First-principles data

Task: estimate the r2SCAN result for Rh2Sn (space group Pnma).
Answer: CIELAB lightness 80, CIELAB red-green coordinate a* 2, b* 6 and chroma C* 6

Q: What does r2SCAN give for V3MoRu (space group C2/m)?
A: The CIELAB lightness is 82, the CIELAB red-green coordinate a* is 1, the b* is 0.00 and the chroma C* is 1.

Q: What does r2SCAN give for Sc₃Cu₂In (space group P4/mmm)?
A: The CIELAB lightness is 73, the CIELAB red-green coordinate a* is 0.00, the b* is 5 and the chroma C* is 5.

Q: What does r2SCAN give for Zr2Zn2Sn (space group Cmmm)?
A: The CIELAB lightness is 76, the CIELAB red-green coordinate a* is 3, the b* is 1 and the chroma C* is 3.

Task: estimate the r²SCAN+rVV10 result for La₆SbP₂S₃ (space group C2/m).
Answer: CIELAB lightness 57, CIELAB red-green coordinate a* -6, b* -5 and chroma C* 8

Task: estimate the r2SCAN result for Ca₉In₄N (space group I4/m).
Answer: CIELAB lightness 73, CIELAB red-green coordinate a* 6, b* 4 and chroma C* 7

Q: What does r2SCAN give for Y₂PdGe₃ (space group Fmmm)?
A: The CIELAB lightness is 76, the CIELAB red-green coordinate a* is 0.00, the b* is 2 and the chroma C* is 2.

Q: What does r2SCAN give for TaIr₂Zn (space group I4/mmm)?
A: The CIELAB lightness is 76, the CIELAB red-green coordinate a* is 0.00, the b* is -1 and the chroma C* is 1.

Q: What does r2SCAN give for La3Y2Mg (space group P4/mmm)?
A: The CIELAB lightness is 81, the CIELAB red-green coordinate a* is 1, the b* is -1 and the chroma C* is 1.

Task: estimate the r2SCAN result for RbPtPb (space group C2/m).
Answer: CIELAB lightness 71, CIELAB red-green coordinate a* 2, b* -4 and chroma C* 4

Q: What does r2SCAN give for Sc3PdAg2 (space group P4/mmm)?
A: The CIELAB lightness is 67, the CIELAB red-green coordinate a* is 12, the b* is 8 and the chroma C* is 14.

Q: What does r2SCAN give for body-centered cubic aluminum?
A: The CIELAB lightness is 98, the CIELAB red-green coordinate a* is 0.00, the b* is 0.00 and the chroma C* is 0.00.

Task: estimate the r2SCAN result for Mg₃AuIn (space group Pm3̄m).
Answer: CIELAB lightness 90, CIELAB red-green coordinate a* 3, b* 3 and chroma C* 4

Task: estimate the r2SCAN result for Ca₂AgZn₂P₃ (space group P6₃/mmc).
Answer: CIELAB lightness 68, CIELAB red-green coordinate a* 0.00, b* -8 and chroma C* 8

Task: estimate the r2SCAN result for ordered Ta₀.₅Nb₀.₅Pd₃ (space group Pmm2).
Answer: CIELAB lightness 79, CIELAB red-green coordinate a* 1, b* -1 and chroma C* 1

Q: What does r2SCAN give for CoIrZnGe (space group F4̄3m)?
A: The CIELAB lightness is 80, the CIELAB red-green coordinate a* is 1, the b* is 7 and the chroma C* is 7.